Simulation summary

Crystal	Space group	Functional	Conventional cell volume [Å³]	Number of atoms in the cell
Cs2TlSrBr5	P21/m	r²SCAN+rVV10	689.4	18